crystal, symmetry, case, method, static relative permittivity
Br4CdCl2IrRb, C2, (100) in-plane biaxial strain of +2.4%, r²SCAN, 6.3
Gd2Hf4O11, Cm, -, "r²SCAN, with HSE06's ε∞", 19.8
Al2Mg3O6, R3m, -, PBEsol, 10.1
AtCl2Li3, Imm2, -, PBEsol, 5.7